DFT results

With r2SCAN+rVV10, we obtain for cesium silver bromide (CsAgBr2) (#129) a volume of the conventional unit cell (Z = 2) of 276.9 Å³. Calculations on Pt2CuAl (P4/mmm) with r²SCAN yield a volume of the conventional unit cell of 55.24 Å³ and a number of atoms in the cell of 4. Calculations on titanium nickel ruthenium boride (Ti9Ni2Ru18B8) (#127) with r²SCAN yield a volume of the conventional unit cell of 909.5 Å³ and a number of atoms in the cell of 74. With HSEsol, we obtain for lithium beryllium chloride (Li2BeCl4) (#121) a volume of the conventional unit cell (Z = 2) of 317.0 Å³. Calculations on copper indium bromide (CuInBr4) (#10) with r2SCAN+D4 yield a volume of the conventional unit cell of 161.6 Å³ and a number of atoms in the cell of 6. Calculations on intermetallic WIrRhAl (#139) with HSE yield a volume of the conventional unit cell (16 atoms) of 221.7 Å³ and a volume per atom of 13.86 Å³. Calculations on intermetallic Mn2Fe3Sn3 (#47) with GGA-PBEsol yield a volume of the conventional unit cell (8 atoms) of 117.2 Å³. With r²SCAN, we obtain for intermetallic PaZrTc2 (#225) a volume of the conventional unit cell (Z = 4) of 302.2 Å³. Calculations on niobium selenide (Nb2Se) (#129) with r2SCAN+D3(BJ) yield a volume of the conventional unit cell (Z = 2) of 112.2 Å³ and a volume per atom of 18.70 Å³. With HSE, we obtain for intermetallic LiMgIrSn (#216) a volume of the conventional unit cell (16 atoms) of 257.1 Å³. With r2SCAN+U, we obtain for radium cobalt fluoride (RaCoF6) (#2) a volume of the conventional unit cell of 112.6 Å³ and a number of formula units Z of 1. Calculations on Nb2TiCN2 (#187) with PET-OMat-S (machine-learned potential) yield a volume of the conventional unit cell (Z = 1) of 65.60 Å³ and a volume per atom of 10.93 Å³. With r²SCAN, we obtain for iron telluride (FeTe2) (#205) a volume of the conventional unit cell of 296.4 Å³ and a number of formula units Z of 4. With rev-vdW-DF2, we obtain for Bi2SeI (#166) a volume of the conventional unit cell (hexagonal axes, 24 atoms) of 844.1 Å³. Calculations on B4C2SeS (I-4) with PBEsol+D3(BJ) yield a volume of the conventional unit cell of 144.9 Å³ and a number of atoms in the cell of 16. Calculations on intermetallic TiNbCo10 (#12) with GGA-PBEsol yield a volume of the conventional unit cell (Z = 2) of 266.5 Å³ and a volume per atom of 11.11 Å³. Calculations on Sr6CN2Te (#123) with SevenNet-0 (machine-learned potential) yield a volume of the conventional unit cell of 265.2 Å³ and a number of atoms in the cell of 10. Calculations on NiCr5O9 (P-3) with r2SCAN+U yield a volume of the conventional unit cell of 290.1 Å³ and a number of atoms in the cell of 30. Calculations on CrSb2 (Pnnm) with r²SCAN yield a volume of the conventional unit cell of 140.6 Å³ and a number of atoms in the cell of 6. With OFR2, we obtain for lead uranium cobalt oxide (Pb2UCoO6) (#225) (remark: doubtful) a volume of the conventional unit cell (Z = 4) of 516.9 Å³. Calculations on titanium molybdenum boride (TiMoB4) (#47) with GGA-PBEsol yield a volume of the conventional unit cell (6 atoms) of 50.81 Å³. Calculations on yttrium niobium silicide (Y2Nb3Si4) (#92) with r²SCAN yield a volume of the conventional unit cell (36 atoms) of 649.4 Å³. With GGA-PBE, we obtain for Ti3CN2 (P-3m1) a volume of the conventional unit cell of 58.65 Å³, a number of formula units Z of 1 and a volume per atom of 9.775 Å³. With r²SCAN, we obtain for ZrTiAg (P4/nmm) a volume of the conventional unit cell of 115.0 Å³ and a number of formula units Z of 2.